Simulation summary

We ran r2SCAN+rVV10 on Y4In2N in I4/mmm and found that its volume of the unit cell (14 atoms) is 351.8 Å³.
When Cd2Ge2P3As in C2 is calculated with r2SCAN, the volume of the unit cell is 369.9 Å³ and the number of formula units Z is 2.
We ran r2SCAN+U+rVV10 on Ca2Mn3O8 in C2/m and found that its cell volume (26 atoms) is 297.2 Å³.
When CoSeBr in Pmmn is calculated with r2SCAN+rVV10, the volume of the unit cell (Z = 2) is 125.6 Å³.
When lithium caesium sulphate (CsLiSO4) in Pnma is calculated with MS2, the volume of the unit cell is 454.2 Å³ and the number of formula units Z is 4.
When alpha-titanium nitride iodide is calculated with LDA, the conventional cell volume is 119.7 Å³, the number of formula units Z is 2 and the volume per atom is 19.95 Å³.
We ran revPBE on NbPtAl2 in I-4m2 and found that its unit-cell volume is 128.9 Å³, its number of atoms in the cell is 8 and its volume per atom is 16.12 Å³.
When CuSn3 in Pm-3m is calculated with PET-OMat-S (machine-learned potential), the conventional cell volume is 95.34 Å³ and the number of atoms in the cell is 4.
We ran optPBE-vdW on La2Rh in Fm-3m and found that its cell volume (12 atoms) is 361.2 Å³ and its volume per atom is 30.10 Å³.
When YIn3N4 in Pm-3m is calculated with PBE, the volume of the unit cell (Z = 1) is 108.0 Å³ and the volume per atom is 13.49 Å³.
We ran PBEsol on HgN4H8Cl2 in C2/m and found that its cell volume V (Z = 2) is 304.7 Å³ and its volume per atom is 10.16 Å³.
When rock salt thorium monosulphide is calculated with PBEsol, the unit cell volume (8 atoms) is 180.9 Å³.
When TaPd5 in Cmmm is calculated with PBEsol, the unit cell volume is 178.3 Å³, the number of atoms in the cell is 12 and the volume per atom is 14.86 Å³.
We ran r2SCAN on HgCdIn2 in P4/mmm and found that its cell volume V is 98.24 Å³, its number of formula units Z is 1 and its volume per atom is 24.56 Å³.
We ran r2SCAN+D4 on silver gallium ditelluride (AgGaTe2) in R-3m and found that its unit-cell volume (hexagonal axes) is 292.7 Å³ and its number of atoms in the cell is 12.
We ran r2SCAN+U on CrRuTcO6 in R3 and found that its unit-cell volume (hexagonal axes) is 300.8 Å³ and its number of atoms in the cell is 27.
When Pb2RuGeO6 in I4/m is calculated with MACE-MPA-0 (machine-learned potential), the unit-cell volume (20 atoms) is 247.7 Å³.
We ran PBEsol on MgHgGe2As4 in C2 and found that its unit cell volume is 398.4 Å³ and its number of formula units Z is 2.
We ran r2SCAN on AuCu2GaS4 in I-42m and found that its cell volume V is 305.5 Å³, its number of formula units Z is 2 and its volume per atom is 19.09 Å³.
When Y3PdAl3Si2 in P-62m is calculated with r2SCAN, the unit cell volume (9 atoms) is 174.4 Å³.
We ran PBE on TiTeO4 in Cmmm and found that its unit cell volume is 150.4 Å³ and its number of formula units Z is 2.
We ran PBEsol on Ca5Se4Te in I4/m and found that its conventional cell volume is 531.4 Å³, its number of formula units Z is 2 and its volume per atom is 26.57 Å³.
We ran r2SCAN on CaAlTaO5 in C2/c and found that its cell volume is 402.9 Å³ and its number of formula units Z is 4.
When KScSeS in R-3m is calculated with r2SCAN+rVV10, the conventional cell volume (hexagonal axes, Z = 6) is 579.4 Å³ and the volume per atom is 24.14 Å³.
When Hg2Zn4SeTe5 in P3m1 is calculated with PET-OMAD-S (machine-learned potential), the cell volume V is 349.7 Å³ and the number of atoms in the cell is 12.
We ran vdW-DF-C09 on YAl3P3N in Cm and found that its cell volume V is 314.8 Å³ and its number of formula units Z is 2.
We ran r2SCAN on KErPo2 in P6_3/mmc and found that its cell volume V (Z = 2) is 306.3 Å³.
We ran PET-OMAD-S (machine-learned potential) on InGa2Al2P5 in I-4m2 and found that its volume of the conventional unit cell (20 atoms) is 424.9 Å³ and its volume per atom is 21.25 Å³.
When InAu2Sb in R-3m is calculated with r2SCAN, the cell volume (hexagonal axes) is 274.4 Å³ and the number of atoms in the cell is 12.
When GaAlSb2 in R-3m is calculated with r2SCAN, the unit cell volume (hexagonal axes) is 284.4 Å³, the number of formula units Z is 3 and the volume per atom is 23.70 Å³.
When InTaSe4 in P2/c is calculated with PET-OMat-S (machine-learned potential), the unit cell volume is 307.0 Å³, the number of atoms in the cell is 12 and the volume per atom is 25.58 Å³.
When Au8Sn2SiGeSb4 in C2/m is calculated with PBEsol, the volume of the conventional unit cell (32 atoms) is 684.8 Å³.